DFT results

Formula	Method	Remark	Result
a-Ta–Ti–Si–O (22.5 at.% Ta, 4.1 at.% Ti, 3 at.% Si and 70.4 at.% O)	r2SCAN+rVV10	a learned potential made the glass	mean Born charge (O) -2.46 e; mean Born charge (Si) 4.06 e; mean Born charge (Ta) 6.25 e; mean Born charge (Ti) 4.91 e
a-GeTeSe (atomic ratio Ge:Te:Se = 34:16:50)	r2SCAN+rVV10	a learned potential made the glass	mean Born charge (Ge) 2.35 e; mean Born charge (Se) -1.45 e; mean Born charge (Te) -0.46 e
a-GeSbSe (atomic ratio Ge:Sb:Se = 12:34:54)	r2SCAN+rVV10	a learned potential made the glass	mean Born charge (Ge) 2.20 e; mean Born charge (Sb) 2.42 e; mean Born charge (Se) -2.00 e
a-Hf–Ta–Si–O (11.4 at.% Hf, 10.4 at.% Ta, 9.8 at.% Si and 68.4 at.% O)	r2SCAN+rVV10	a learned potential made the glass	mean Born charge (Hf) 4.88 e; mean Born charge (O) -2.19 e; mean Born charge (Si) 3.67 e; mean Born charge (Ta) 5.62 e
a-Al–Sn–In–O (14.8 at.% Al, 14.8 at.% Sn, 7.4 at.% In and 63 at.% O)	r2SCAN+rVV10	a learned potential made the glass	mean Born charge (Al) 2.92 e; mean Born charge (In) 3.28 e; mean Born charge (O) -2.01 e; mean Born charge (Sn) 3.97 e
a-Hf–Si–O–N (27.9 at.% Hf, 10.3 at.% Si, 32.1 at.% O and 29.6 at.% N)	r2SCAN+rVV10	a learned potential made the glass	mean Born charge (Hf) 4.82 e; mean Born charge (N) -3.02 e; mean Born charge (O) -2.50 e; mean Born charge (Si) 3.41 e
a-Si–Zr–Ba–O–N (27.3 at.% Si, 9.1 at.% Zr, 5 at.% Ba, 19.9 at.% O and 38.7 at.% N)	r2SCAN+rVV10	a learned potential made the glass	mean Born charge (Ba) 2.81 e; mean Born charge (N) -2.59 e; mean Born charge (O) -2.19 e; mean Born charge (Si) 3.23 e; mean Born charge (Zr) 4.48 e
a-Zn–In–Mg–O (23.6 at.% Zn, 15.2 at.% In, 7.4 at.% Mg and 53.8 at.% O)	r2SCAN+rVV10	a learned potential made the glass	mean Born charge (In) 3.12 e; mean Born charge (Mg) 2.01 e; mean Born charge (O) -2.07 e; mean Born charge (Zn) 2.06 e
a-La–Si–O (34.4 at.% La, 4.7 at.% Si and 60.9 at.% O)	r2SCAN+rVV10	a learned potential made the glass	mean Born charge (La) 4.04 e; mean Born charge (O) -2.51 e; mean Born charge (Si) 3.06 e